Computed values

Q: What does r2SCAN meta-GGA give for O 1s core-level photoemission in beta-platinum dioxide (reference: IrO2, in space group 136)?
A: The VBM-referenced binding energy (BE) is 529.74 eV, the core-level shift is -0.26 eV, the initial-state BE shift is -0.71 eV and the screening contribution to the core-level shift is 0.45 eV.

Task: estimate the AM05 result for platinum incorporated on the palladium sublattice (site 2 of 4) in Ni$_{4}$Pd$_{2}$FeMn (No. 6) (x_Pt = 25%).
Answer: DOS near E$_{F}$ (about ±0.4 eV) 0.866 states/eV per atom, electron spin polarization in an energy window around E$_{F}$ -20.45 %, M$_{tot}$ per cell 19.17 Bohr magnetons and maximum spin magnetic moment on a single atom 3.509 Bohr magnetons

Task: estimate the DFT (PBEsol) result for Fe$_{17}$La$_{2}$ (No. 166) (biaxially strained by +1% in the (0001) plane).
Answer: volume 13.0 Å³/atom

Task: estimate the r2SCAN meta-GGA result for HfNb3Mn4 (P4/mmm).
Answer: plasma energy 5.27 eV, √⟨v_F²⟩ 6.28 ×10⁵ m/s and product of electrical resistivity ρ and carrier mean free path λ 12.0 ×10⁻¹⁶ Ω m²

Q: What does r²SCAN + spin-orbit coupling give for C$_{26}$H$_{20}$Mn$_{2}$N$_{4}$O$_{12}$P$_{2}$ (No. 2)?
A: The magnetic anisotropy constant K is 0.013 MJ/m³ and the magnetocrystalline energy is 0.028 meV per magnetic atom.

Task: estimate the r²SCAN+rVV10 result for SnAg$_{2}$BaSe$_{4}$ (No. 40).
Answer: m$_{e}$* 0.20 m_e

Q: What does HSE06 hybrid DFT give for Cd$_{4}$Hg$_{2}$Cs$_{2}$Te$_{7}$ (No. 102)?
A: The heat of formation is -0.65 eV per atom.

Q: What does r²SCAN0 give for AlGa$_{4}$BN$_{6}$ (No. 156)?
A: The volume is 10.2 Å³/atom.

Task: estimate the r2SCAN meta-GGA result for NiV2N3 (P63/mcm).
Answer: bulk modulus B 283 GPa

Task: estimate the r²SCAN+rVV10 result for MoN$_{2}$H$_{2}$ (No. 160).
Answer: heat of formation -0.57 eV per atom

Task: estimate the r2SCAN meta-GGA result for LaFe9Ge4 (I4/mcm).
Answer: electronic density of states at the Fermi level N(E$_{F}$) 0.61 per eV per atom

Q: What does r²SCAN+rVV10 give for cesium tetrachloroplatinate (No. 123)?
A: The occupation n_5p per Cs atom is 6.0, the centre of gravity of the occupied Cs 5p states with respect to the top of the valence band is -7.00 eV, the occupation n_5d per Pt atom is 8.6, the centre of gravity of the occupied Pt 5d states with respect to the top of the valence band is -1.43 eV, the occupation n_3p per Cl atom is 5.5 and the centre of gravity of the occupied Cl 3p states with respect to the top of the valence band is -2.59 eV.

Q: What does r2SCAN meta-GGA give for V$_{2}$Ca$_{2}$BaO$_{8}$ (No. 166)?
A: The barium electric field gradient (V$_{zz}$) is -25.3 ×10²¹ V/m², the barium electric field gradient (EFG) asymmetry parameter is 0.00, the size of the Ba NMR quadrupolar coupling C$_{Q}$ is 144 MHz, the highest Ba NQR frequency is 72.1 MHz, the calcium electric field gradient (V$_{zz}$) is -4.03 ×10²¹ V/m² and the calcium electric field gradient (EFG) asymmetry parameter is 0.00.

Q: What does r²SCAN+U give for Fe15ScO24 (R-3)?
A: The modulus of rigidity is 83 GPa and the Young's modulus E is 219 GPa.

Task: estimate the r²SCAN+rVV10 result for Bi$_{2}$SnGa (No. 123).
Answer: heat of formation 0.22 eV per atom

Task: estimate the r²SCAN + spin-orbit coupling result for holes in δ-Y2S3 (P21/m).
Answer: maximum PF/τ at room temperature 2.8 ×10¹⁰ W/(m K² s), maximum PF/τ at 600 K 5.7 ×10¹⁰ W/(m K² s) and maximum PF/τ at 900 K 9.7 ×10¹⁰ W/(m K² s)

Q: What does r2SCAN meta-GGA give for Zr2CoNi6 (C2/m) (remark: metallic, and in good metals electrons carry most of the heat)?
A: The ratio of bulk modulus to shear modulus is 2.49, the longitudinal wave velocity is 5.79 km/s, the shear wave velocity is 2.96 km/s, the average speed of sound is 3.32 km/s, the θ$_{Debye}$ is 423 K and the lower limit of lattice thermal conductivity is 1.2 W/m·K.

Task: estimate the DFT (PBEsol) result for CrSc$_{3}$O$_{6}$ (No. 148) (remark: the highest of several in any direction).
Answer: ν$_{LO}$(Γ) 709 cm-1

Q: What does r2SCAN meta-GGA give for GaZn$_{8}$Cu$_{2}$ (No. 12)?
A: The smallest zinc–zinc separation d$_{min}$ is 2.44 angstrom, the closest Cu–Zn contact distance is 2.47 angstrom and the closest Zn–Ga contact distance is 2.48 angstrom.

Task: estimate the r²SCAN + spin-orbit coupling result for vanadium diphosphide (No. 12) (remark: The undoped crystal's own electrons and holes change the coefficient by 10 μV/K or more up to 10²¹ per cm³ at 300 K, up to 10²¹ at 600 K and up to 10²¹ at 900 K, and the second set's often at heavier doping and lower temperature too. Those values, of which some even have their sign reversed, hang on the overlap, and on giving electrons and holes the same relaxation time. r2SCAN can close a real gap. HSE06 gives these bands no gap).
Answer: undoped conductivity σ divided by scattering time τ at room temperature 30 ×10¹⁸ per Ω m s, undoped conductivity σ divided by scattering time τ at 600 K 37 ×10¹⁸ per Ω m s and undoped conductivity σ divided by scattering time τ at 900 K 46 ×10¹⁸ per Ω m s

Task: estimate the r²SCAN + spin-orbit coupling result for holes in the valence band of TaSrAsO$_{6}$ (No. 149) (remark: The holes are so heavy that they may hop rather than move in bands, which the calculation assumes).
Answer: thermopower at 900 K for a doping level of 1e+18 cm⁻³ 885 μV/K, thermopower at 900 K for a doping level of 1e+19 cm⁻³ 687 μV/K, thermopower at 900 K for a doping level of 1e+20 cm⁻³ 488 μV/K and thermopower at 900 K for a doping level of 1e+21 cm⁻³ 290 μV/K

Q: What does r2SCAN meta-GGA give for NiTaB$_{2}$ (No. 62)?
A: The bulk modulus B is 302 GPa.

Task: estimate the DFT (PBEsol) result for GaPdRhFe (No. 216) (remark: doubtful: the cell is unstable against strain in DFT).
Answer: elastic stiffness constant C$_{11}$ 182.0 GPa, elastic stiffness constant C$_{12}$ 207.3 GPa and elastic stiffness constant C$_{44}$ 83.77 GPa

Task: estimate the DFT-LDA result for ZnAgSeH (No. 166).
Answer: hole effective mass (harmonic mean over directions) 0.384 m_e